First-principles data

NiP2Se6 in C2; r2SCAN+rVV10; m_dh* 1.3 m₀; effective density of states in the valence band at 300 K 3.9e+19 cm^-3; ΔE(VB1–VB2) 0.03 eV
Hg2IrBr8 in C2/m; r2SCAN+rVV10; m_dh* 4.1 m₀; effective density of states in the valence band at 300 K 2.1e+20 cm^-3; separation of the two highest valence bands in the VBM spin channel 0.00 eV